Simulation summary

V2AgGa (P4/mmm); PBEsol+DMFT; electronic specific heat coefficient 15.564 mJ/(mol K²)
TiFe6Al5 (C2/m); r²SCAN; convex hull distance ΔE_hull 71 meV atom⁻¹; E_coh per atom 4.44 eV/atom; electronic density of states at the Fermi level N(EF) 0.54 per eV per atom; bare Sommerfeld coefficient 15.1 mJ/(mol K²); mass density 5.83 g/cm³